Computed values

Ni$_{3}$Fe$_{5}$ in No. 65 by r2SCAN => nearest neighbours (Fe–Ni) 2.37 Å, nearest neighbours (Fe–Fe) 2.45 Å
Ge2SiSe4 in P21/c by r2SCAN+rVV10 => distance to the next valence band 0.23 eV